DFT results

formula & space group & method & bulk resistivity times mean free path along the axis where the product is largest [×10⁻¹⁶ Ω m²] \\
\hline
PdAg2Au6 & C2/m & r2SCAN meta-GGA & 13.9 \\